Simulation summary

TlCuScCl₆ in #5 by r²SCAN+rVV10 => net moment per formula unit 0.00 μB
Rh₂VSn in #225 by DFT (r2SCAN) => total magnetic moment per formula unit 3.0 μB
A15 Cr₃Ir by SCAN (remark: in its own antiferromagnetic order) => magnetic moment 0.00 μB per formula unit
Ga₃BSe₆ in #157 by r²SCAN+rVV10 => magnetic moment per formula unit 0.00 μB
CuCo₂Fe₃(PO₄)₆ in #1 by r²SCAN+U => total magnetic moment 5.00 μB/formula unit
SrSb₃ in #225 by DFT-PBEsol => magnetic moment per formula unit 0.00 μB
CuFe₂IO₆ in #146 by MVS => total magnetization per formula unit 0.00 μ_B
BaCe₄O₆ in #63 by DFT (r2SCAN) => total spin moment 0.00 μB per formula unit